Crystal & Space group & Theory & Remark & Result & experiment \\
\hline
Cu2In2TeS3 & C2 & r²SCAN & - & E above hull 29 meV/atom; atomisation energy per atom 3.51 eV/atom; ρ_calc 5.18 g/cm^3; ΔHf (incl. SOC) -0.541 eV/atom & - \\
monoclinic LiNpBr5 & C2/c & r²SCAN+U & - & E above hull 40 meV/atom; ρ_calc 4.21 g/cm^3 & - \\
trigonal Ba2Cu2AlF11 & P3_2 & r²SCAN+U & - & E above hull 0.0 meV/atom; ρ_calc 4.89 g/cm^3 & - \\
orthorhombic Ba2CdAs2 & Cmc2_1 & r²SCAN+rVV10 & - & E above hull 0.0 meV/atom; atomisation energy per atom 3.54 eV/atom; ρ_calc 5.53 g/cm^3 & - \\
monoclinic C13H12N2O2 & Cc & r²SCAN+rVV10 & - & E above hull 201 meV/atom; atomisation energy per atom 5.10 eV/atom; ρ_calc 1.38 g/cm^3 & - \\
monoclinic Cu2ZnSiSeS3 & Cm & r²SCAN & - & E above hull 10 meV/atom; atomisation energy per atom 3.79 eV/atom; ρ_calc 4.41 g/cm^3 & - \\
monoclinic C11H8FN3O & Pc & r²SCAN+rVV10 & - & E above hull 279 meV/atom; atomisation energy per atom 5.22 eV/atom; ρ_calc 1.59 g/cm^3 & - \\
rhombohedral LiVF3 & R3c & r²SCAN+U & - & E above hull 23 meV/atom; ρ_calc 3.51 g/cm^3 & - \\
Sr2NpHfO6 & C2/m & r²SCAN & - & E above hull 27 meV/atom; atomisation energy per atom 6.65 eV/atom; ρ_calc 7.69 g/cm^3; ΔHf (incl. SOC) -3.502 eV/atom & - \\
monoclinic Sc2Hf2O7 & C2/m & r²SCAN & - & E above hull 169 meV/atom; atomisation energy per atom 7.36 eV/atom; ρ_calc 5.82 g/cm^3; ΔHf (incl. SOC) -3.657 eV/atom & - \\
K3Y3ZrSe8 & R-3m & r²SCAN+rVV10 & - & E above hull 10 meV/atom; atomisation energy per atom 4.84 eV/atom; ρ_calc 4.13 g/cm^3 & - \\
tetragonal CuReO4 (copper(I) perrhenate) & I4_1cd & r²SCAN & - & E above hull 1 meV/atom; atomisation energy per atom 5.23 eV/atom; ρ_calc 5.84 g/cm^3; ΔHf (incl. SOC) -1.421 eV/atom & CuReO4 (phase not stated): density 5.7 g/cm³ \\
BaSe3 & P21212 & r²SCAN+rVV10 & - & E above hull 53 meV/atom; atomisation energy per atom 3.80 eV/atom; ρ_calc 5.16 g/cm^3 & BaSe3 (BaS3 type, P-421m): density 5.52 g/cm³ (X-ray powder diffraction) \\
tetragonal Cs2USe2Br2 & I4/mmm & r²SCAN+rVV10 & - & E above hull 48 meV/atom; atomisation energy per atom 4.06 eV/atom; ρ_calc 4.94 g/cm^3; ΔHf (incl. SOC) -1.776 eV/atom & - \\
NbOF3 & P212121 & r²SCAN & - & E above hull 0.0 meV/atom; atomisation energy per atom 5.64 eV/atom; ρ_calc 4.14 g/cm^3 & - \\
cubic Ra2AgIO6 & Fm-3m & r²SCAN & - & E above hull 0.0 meV/atom; atomisation energy per atom 4.02 eV/atom; ρ_calc 8.23 g/cm^3; ΔHf (incl. SOC) -1.593 eV/atom & - \\
monoclinic Mo2O2(PO4)(P2O7) & Cc & r²SCAN+U & - & E above hull 10 meV/atom; ρ_calc 2.93 g/cm^3 & - \\
CuAs4S3Cl & Pbcm & r²SCAN+rVV10 & - & E above hull 14 meV/atom; atomisation energy per atom 3.27 eV/atom; ρ_calc 3.81 g/cm^3 & - \\
cubic EuGd2O4 & Fd-3m & r²SCAN & - & E above hull 36 meV/atom; atomisation energy per atom 6.57 eV/atom; ρ_calc 7.35 g/cm^3 & - \\
BaLaGaSe4 & P21/m & r²SCAN+rVV10 & - & E above hull 15 meV/atom; atomisation energy per atom 4.71 eV/atom; ρ_calc 5.46 g/cm^3 & - \\
triclinic C4H6ClLiO6 & P-1 & r²SCAN+rVV10 & - & E above hull 595 meV/atom; atomisation energy per atom 4.14 eV/atom; ρ_calc 1.81 g/cm^3 & - \\
orthorhombic K8Bi2Se & Immm & r²SCAN+rVV10 & - & E above hull 21 meV/atom; atomisation energy per atom 2.08 eV/atom; ρ_calc 3.12 g/cm^3; ΔHf (incl. SOC) -0.690 eV/atom & - \\
monoclinic Cs2NpI4Cl2 & C2/m & r²SCAN+rVV10 & - & E above hull 17 meV/atom; atomisation energy per atom 3.44 eV/atom; ρ_calc 4.86 g/cm^3; ΔHf (incl. SOC) -1.777 eV/atom & - \\
tetragonal MgAu2F8 & I-4 & r²SCAN & - & E above hull 66 meV/atom; atomisation energy per atom 3.27 eV/atom; ρ_calc 6.29 g/cm^3; ΔHf (incl. SOC) -1.873 eV/atom & - \\
monoclinic Cs2HgBiH & P2_1/m & r²SCAN+rVV10 & - & E above hull 14 meV/atom; atomisation energy per atom 1.81 eV/atom; ρ_calc 5.83 g/cm^3; ΔHf (incl. SOC) -0.390 eV/atom & - \\
monoclinic CaPtH2F8 & C2/m & r²SCAN+rVV10 & - & E above hull 56 meV/atom; atomisation energy per atom 3.91 eV/atom; ρ_calc 4.31 g/cm^3; ΔHf (incl. SOC) -2.251 eV/atom & - \\
monoclinic Tl3HoSc2Se6 & C2/m & r²SCAN+rVV10 & 4f levels left out & E above hull 4 meV/atom; ρ_calc 7.01 g/cm^3; ΔHf (incl. SOC) -1.471 eV/atom & - \\
monoclinic Dy(IO3)3 (dysprosium iodate) & P2_1/c & r²SCAN & 4f levels left out & E above hull 0.0 meV/atom; ρ_calc 5.73 g/cm^3; ΔHf (incl. SOC) -1.050 eV/atom & Dy(IO3)3 (phase not stated): density 5.86 g/cm³ (calculated X-ray density), formation enthalpy -329 kcal/mol, or -1.1 eV/atom (298 K) \\
CaMg14ZnO16 & Pmmm & r²SCAN & - & E above hull 42 meV/atom; atomisation energy per atom 5.14 eV/atom; ρ_calc 3.77 g/cm^3 & - \\
monoclinic LaZnB5O10 (lanthanum zinc pentaborate) & P2_1/c & r²SCAN & - & E above hull 0.0 meV/atom; atomisation energy per atom 6.54 eV/atom; ρ_calc 4.36 g/cm^3 & - \\
triclinic RbPbTiCl6 & P1 & r²SCAN+U+rVV10 & - & E above hull 23 meV/atom; ρ_calc 3.87 g/cm^3; ΔHf (incl. SOC) -1.787 eV/atom & - \\
C32H40N2O4 & P1 & r²SCAN+rVV10 & - & E above hull 119 meV/atom; atomisation energy per atom 4.82 eV/atom; ρ_calc 1.32 g/cm^3 & - \\